| Formula | Space group | Method | Remark | Result |
|---|---|---|---|---|
| pyrite-type tin(IV) oxide | - | MACE-MPA-0 (machine-learned potential) | - | conventional cell volume (12 atoms) 137.2 Å³; volume per atom 11.44 Å³ |
| CO (carbon monoxide) | Pnma, orthorhombic | MACE-MPA-0+D3(BJ) (machine-learned potential) | doubtful: it relaxed to a cell whose proportions differ from the given one's by over 8% | unit-cell volume 204.1 Å³; number of atoms in the cell 8; volume per atom 25.52 Å³ |
| Ag5In2 | Cccm, orthorhombic | r²SCAN | - | unit cell volume (28 atoms) 537.5 Å³ |
| PdSiTi | Pnma, orthorhombic | MACE-MPA-0 (machine-learned potential) | - | volume of the unit cell 178.6 Å³; number of atoms in the cell 12 |
| Be4TiZr | Immm, orthorhombic | PET-MAD-S 1.6 (machine-learned potential) | - | volume of the unit cell 151.7 Å³; number of formula units Z 2 |
| Ir2Si3 | P63/mmc, hexagonal | r²SCAN | - | unit cell volume 152.0 Å³; number of atoms in the cell 10; volume per atom 15.20 Å³ |
| IrTe2I | Pca21 | r2SCAN+D4 | - | unit cell volume (16 atoms) 443.8 Å³ |
| Fe3Li2O8V | Amm2, orthorhombic | HSE06 | - | unit cell volume 297.6 Å³; number of atoms in the cell 28 |
| BiF6Fr | R-3, rhombohedral | r2SCANh+SOC | - | conventional cell volume (hexagonal axes, Z = 3) 469.0 Å³; volume per atom 19.54 Å³ |
| IrRh | R-3m, rhombohedral | TM | - | volume of the unit cell (hexagonal axes, Z = 3) 83.35 Å³ |
| BaCaO6Zr2 | Fm-3m, cubic | PBE | - | unit cell volume 586.4 Å³; number of atoms in the cell 40 |
| Cl4HgPb2 | C2/m, monoclinic | r2SCAN+rVV10 | - | unit cell volume 474.5 Å³; number of atoms in the cell 14 |
| Cs2F6Pd | Fm-3m, cubic | MACE-MPA-0 (machine-learned potential) | - | unit cell volume 823.0 Å³; number of formula units Z 4; volume per atom 22.86 Å³ |
| Nb8Fe | I4/mmm | r²SCAN | - | unit cell volume 307.0 Å³; number of formula units Z 2 |
| Pt5Si2 | C2/c, monoclinic | MACE-MPA-0 (machine-learned potential) | - | unit-cell volume (Z = 4) 426.9 Å³ |
| Ca2N | R-3m | PBEsol | - | unit-cell volume (hexagonal axes, Z = 3) 209.2 Å³ |
| As4Mg2SiSn | I-4, tetragonal | r2SCAN+rVV10 | - | unit-cell volume 403.7 Å³; number of atoms in the cell 16 |
| Au2MgY | Fm-3m, cubic | r²SCAN | - | unit-cell volume 328.2 Å³; number of formula units Z 4 |
| SrLaZn2Ga2 | P-3m1 | SevenNet-l3i5 (machine-learned potential) | - | unit cell volume 147.8 Å³; number of formula units Z 1 |
| Ca2Rh | I4/mcm | r²SCAN | - | conventional cell volume 308.0 Å³; number of formula units Z 4; volume per atom 25.67 Å³ |
| Fe5Si | Cmmm, orthorhombic | PET-OMat-S (machine-learned potential) | - | cell volume 133.9 Å³; number of formula units Z 2; volume per atom 11.16 Å³ |
| CaSeO4 (calcium selenate) | P6222, hexagonal | LDA | - | conventional cell volume 284.2 Å³; number of atoms in the cell 18; volume per atom 15.79 Å³ |
| Ag5Nb | P4/mmm, tetragonal | r²SCAN | - | cell volume V 103.7 Å³; number of atoms in the cell 6 |
| InO4W | P21/c, monoclinic | PBEsol | - | volume of the conventional unit cell (Z = 2) 145.0 Å³ |